At the r2SCAN shifted to the HSE06 gap+SOC level, W2SeS3 (Pm) shows a calculated blueshift of the absorption onset from the bandgap of 0.54 eV, an optical absorption edge at 10 μm⁻¹ (direct transitions only) of 2.42 eV, an absorption coefficient at 589 nm from direct transitions of 6.3 per μm and a η_max of an ideal 0.5 μm thick solar cell (direct transitions only) of 16.5 %.

At the r2SCAN+rVV10 shifted to the HSE06 gap level, C10H12N2O (P-1) shows a calculated blueshift of the absorption onset from the bandgap of 0.14 eV, an optical absorption edge at 10 μm⁻¹ (direct transitions only) of 3.79 eV, an absorption coefficient at 589 nm from direct transitions of 0.00 per μm and a η_max of an ideal 0.5 μm thick solar cell (direct transitions only) of 0.3 %.

At the r2SCAN+U shifted to the HSE06 gap level, Mn5V(PO4)6 (No. 1) shows a calculated blueshift of the absorption onset from the bandgap of 0.22 eV, an optical absorption edge at 10 μm⁻¹ (direct transitions only) of 2.45 eV, an absorption coefficient at 589 nm from direct transitions of 0.00 per μm and a η_max of an ideal 0.5 μm thick solar cell (direct transitions only) of 15.1 %.

At the r2SCAN+rVV10 shifted to the HSE06 gap level, Tl3PaSn2S6 (No. 12) shows a calculated blueshift of the absorption onset from the bandgap of 0.29 eV, an optical absorption edge at 10 μm⁻¹ (direct transitions only) of 2.52 eV, an absorption coefficient at 589 nm from direct transitions of 1.2 per μm and a η_max of an ideal 0.5 μm thick solar cell (direct transitions only) of 18.8 %.

At the r2SCAN+U shifted to the HSE06 gap level, LaCrTaO6 (P-31c) shows a calculated blueshift of the absorption onset from the bandgap of 0.42 eV, an optical absorption edge at 10 μm⁻¹ (direct transitions only) of 2.77 eV, an absorption coefficient at 589 nm from direct transitions of 0.00 per μm and a η_max of an ideal 0.5 μm thick solar cell (direct transitions only) of 7.7 %.

At the r2SCAN shifted to the HSE06 gap level, Li2MgPuSe4 (No. 10) shows a calculated blueshift of the absorption onset from the bandgap of 0.25 eV, an optical absorption edge at 10 μm⁻¹ (direct transitions only) of 1.76 eV, an absorption coefficient at 589 nm from direct transitions of 14 per μm and a η_max of an ideal 0.5 μm thick solar cell (direct transitions only) of 26.0 %.

According to r2SCAN+rVV10 shifted to the HSE06 gap, C12H8INO2 (No. 43) has a calculated blueshift of the absorption onset from the bandgap of 0.15 eV, an optical absorption edge at 10 μm⁻¹ (direct transitions only) of 2.71 eV, an absorption coefficient at 589 nm from direct transitions of 0.00 per μm and a η_max of an ideal 0.5 μm thick solar cell (direct transitions only) of 7.5 %.

At the r2SCAN shifted to the HSE06 gap level, CsGaH2 (No. 62) shows a calculated blueshift of the absorption onset from the bandgap of 0.01 eV, an optical absorption edge at 10 μm⁻¹ (direct transitions only) of 2.06 eV and a η_max of an ideal 0.5 μm thick solar cell (direct transitions only) of 23.5 %.

At the r2SCAN+rVV10 shifted to the HSE06 gap level, C12H10N2PtS2 (No. 15) shows a calculated blueshift of the absorption onset from the bandgap of 0.06 eV, an optical absorption edge at 10 μm⁻¹ (direct transitions only) of 1.63 eV, an absorption coefficient at 589 nm from direct transitions of 0.00 per μm and a η_max of an ideal 0.5 μm thick solar cell (direct transitions only) of 22.2 %.

At the r2SCAN shifted to the HSE06 gap+SOC level, CaPbSe2 (No. 123) shows a calculated blueshift of the absorption onset from the bandgap of 0.19 eV, an optical absorption edge at 10 μm⁻¹ (direct transitions only) of 1.46 eV, an absorption coefficient at 589 nm from direct transitions of 25 per μm and a η_max of an ideal 0.5 μm thick solar cell (direct transitions only) of 2.9 %.

According to r2SCAN+U shifted to the HSE06 gap, MnV(PO4)2 (No. 1) has a calculated blueshift of the absorption onset from the bandgap of 0.01 eV, an optical absorption edge at 10 μm⁻¹ (direct transitions only) of 1.89 eV, an absorption coefficient at 589 nm from direct transitions of 2.4 per μm and a η_max of an ideal 0.5 μm thick solar cell (direct transitions only) of 17.0 %.

At the r2SCAN+rVV10 shifted to the HSE06 gap level, ZnGa2Te4 (No. 121) shows a calculated blueshift of the absorption onset from the bandgap of 0.19 eV, an optical absorption edge at 10 μm⁻¹ (direct transitions only) of 2.40 eV, an absorption coefficient at 589 nm from direct transitions of 5.1 per μm and a η_max of an ideal 0.5 μm thick solar cell (direct transitions only) of 27.0 %.

At the r2SCAN+rVV10 shifted to the HSE06 gap level, RuBr3Cl (Cmcm) shows a calculated blueshift of the absorption onset from the bandgap of 0.21 eV, an optical absorption edge at 10 μm⁻¹ (direct transitions only) of 1.94 eV, an absorption coefficient at 589 nm from direct transitions of 14 per μm and a η_max of an ideal 0.5 μm thick solar cell (direct transitions only) of 22.2 %.

At the r2SCAN+rVV10 shifted to the HSE06 gap level, Na3Sr3Sb2P (P-62m) shows a calculated blueshift of the absorption onset from the bandgap of 0.03 eV, an optical absorption edge at 10 μm⁻¹ (direct transitions only) of 2.37 eV, an absorption coefficient at 589 nm from direct transitions of 3.9 per μm and a η_max of an ideal 0.5 μm thick solar cell (direct transitions only) of 25.6 %.

At the r2SCAN shifted to the HSE06 gap level, La3NiGeS7 (P1) shows a calculated blueshift of the absorption onset from the bandgap of 0.04 eV, an optical absorption edge at 10 μm⁻¹ (direct transitions only) of 2.30 eV, an absorption coefficient at 589 nm from direct transitions of 0.00 per μm and a η_max of an ideal 0.5 μm thick solar cell (direct transitions only) of 8.2 %.

According to r2SCAN shifted to the HSE06 gap, Hf3Ni4Sb2As2 (No. 121) has a calculated blueshift of the absorption onset from the bandgap of 0.67 eV, an optical absorption edge at 10 μm⁻¹ (direct transitions only) of 1.64 eV, an absorption coefficient at 589 nm from direct transitions of 30 per μm and a η_max of an ideal 0.5 μm thick solar cell (direct transitions only) of 11.5 %.

At the r2SCAN+rVV10 shifted to the HSE06 gap level, Fr2USe3 (Cmcm) shows a calculated blueshift of the absorption onset from the bandgap of 0.32 eV, an optical absorption edge at 10 μm⁻¹ (direct transitions only) of 3.75 eV, an absorption coefficient at 589 nm from direct transitions of 0.00 per μm and a η_max of an ideal 0.5 μm thick solar cell (direct transitions only) of 2.6 %.

At the r2SCAN+rVV10 shifted to the HSE06 gap level, KIn4Br5 (No. 87) shows a calculated blueshift of the absorption onset from the bandgap of 0.01 eV, an optical absorption edge at 10 μm⁻¹ (direct transitions only) of 2.84 eV, an absorption coefficient at 589 nm from direct transitions of 0.00 per μm and a η_max of an ideal 0.5 μm thick solar cell (direct transitions only) of 18.0 %.

According to r2SCAN+U shifted to the HSE06 gap, Ca2YMoO6 (No. 12) has a calculated blueshift of the absorption onset from the bandgap of 1.08 eV, an optical absorption edge at 10 μm⁻¹ (direct transitions only) of 3.38 eV, an absorption coefficient at 589 nm from direct transitions of 0.66 per μm and a η_max of an ideal 0.5 μm thick solar cell (direct transitions only) of 8.4 %.

At the r2SCAN shifted to the HSE06 gap+SOC level, TlAgTeBr6 (No. 149) shows a calculated blueshift of the absorption onset from the bandgap of 0.28 eV, an optical absorption edge at 10 μm⁻¹ (direct transitions only) of 2.64 eV, an absorption coefficient at 589 nm from direct transitions of 0.00 per μm and a η_max of an ideal 0.5 μm thick solar cell (direct transitions only) of 14.1 %.

According to r2SCAN+rVV10 shifted to the HSE06 gap, K3FeAs2 (No. 72) has a calculated blueshift of the absorption onset from the bandgap of 0.26 eV, an optical absorption edge at 10 μm⁻¹ (direct transitions only) of 1.84 eV, an absorption coefficient at 589 nm from direct transitions of 27 per μm and a η_max of an ideal 0.5 μm thick solar cell (direct transitions only) of 24.8 %.

At the r2SCAN+rVV10 shifted to the HSE06 gap level, AuF2 (Cmce) shows a calculated blueshift of the absorption onset from the bandgap of 0.28 eV, an optical absorption edge at 10 μm⁻¹ (direct transitions only) of 2.51 eV, an absorption coefficient at 589 nm from direct transitions of 0.00 per μm and a η_max of an ideal 0.5 μm thick solar cell (direct transitions only) of 11.0 %.

According to r2SCAN+U shifted to the HSE06 gap, SrCr(AsO4)2 (No. 12) has a calculated blueshift of the absorption onset from the bandgap of 0.10 eV, an optical absorption edge at 10 μm⁻¹ (direct transitions only) of 2.92 eV, an absorption coefficient at 589 nm from direct transitions of 0.00 per μm and a η_max of an ideal 0.5 μm thick solar cell (direct transitions only) of 11.2 %.

At the r2SCAN+U+rVV10 shifted to the HSE06 gap level, FeCl6 (No. 2) shows a calculated blueshift of the absorption onset from the bandgap of 0.06 eV and a η_max of an ideal 0.5 μm thick solar cell (direct transitions only) of 31.3 %.

According to r2SCAN+rVV10 shifted to the HSE06 gap, Ba5Bi2OTe (P4/mmm) has a calculated blueshift of the absorption onset from the bandgap of 0.04 eV, an optical absorption edge at 10 μm⁻¹ (direct transitions only) of 1.80 eV, an absorption coefficient at 589 nm from direct transitions of 20 per μm and a η_max of an ideal 0.5 μm thick solar cell (direct transitions only) of 28.8 %.

According to r2SCAN shifted to the HSE06 gap, Sc7BCl12 (R3) has a calculated blueshift of the absorption onset from the bandgap of 0.04 eV, an optical absorption edge at 10 μm⁻¹ (direct transitions only) of 1.08 eV and a η_max of an ideal 0.5 μm thick solar cell (direct transitions only) of 29.3 %.

According to r2SCAN+rVV10 shifted to the HSE06 gap, K2Nd2US6 (No. 12) (remark: 4f levels left out) has a calculated blueshift of the absorption onset from the bandgap of 0.52 eV, an optical absorption edge at 10 μm⁻¹ (direct transitions only) of 4.47 eV, an absorption coefficient at 589 nm from direct transitions of 0.00 per μm and a η_max of an ideal 0.5 μm thick solar cell (direct transitions only) of 3.6 %.

According to r2SCAN+rVV10 shifted to the HSE06 gap, MnTiS4 (No. 10) has a calculated blueshift of the absorption onset from the bandgap of 0.38 eV, an optical absorption edge at 10 μm⁻¹ (direct transitions only) of 1.10 eV, an absorption coefficient at 589 nm from direct transitions of 32 per μm and a η_max of an ideal 0.5 μm thick solar cell (direct transitions only) of 12.5 %.

According to r2SCAN+rVV10 shifted to the HSE06 gap, KSn3Br7 (No. 12) has a calculated blueshift of the absorption onset from the bandgap of 0.26 eV, an optical absorption edge at 10 μm⁻¹ (direct transitions only) of 3.03 eV, an absorption coefficient at 589 nm from direct transitions of 0.00 per μm and a η_max of an ideal 0.5 μm thick solar cell (direct transitions only) of 7.0 %.

At the r2SCAN shifted to the HSE06 gap level, Ca3Ce2NpN6 (C2/m) shows a calculated blueshift of the absorption onset from the bandgap of 0.00 eV, an optical absorption edge at 10 μm⁻¹ (direct transitions only) of 1.85 eV, an absorption coefficient at 589 nm from direct transitions of 18 per μm and a η_max of an ideal 0.5 μm thick solar cell (direct transitions only) of 30.2 %.

According to r2SCAN+rVV10 shifted to the HSE06 gap, Bi2Te3 (R3m) has a calculated blueshift of the absorption onset from the bandgap of 0.49 eV, an optical absorption edge at 10 μm⁻¹ (direct transitions only) of 1.64 eV, an absorption coefficient at 589 nm from direct transitions of 60 per μm and a η_max of an ideal 0.5 μm thick solar cell (direct transitions only) of 17.6 %.

At the r2SCAN+rVV10 shifted to the HSE06 gap level, Tl2GeCl4 (I4/mmm) shows a calculated blueshift of the absorption onset from the bandgap of 0.00 eV, an optical absorption edge at 10 μm⁻¹ (direct transitions only) of 2.05 eV, an absorption coefficient at 589 nm from direct transitions of 11 per μm and a η_max of an ideal 0.5 μm thick solar cell (direct transitions only) of 23.8 %.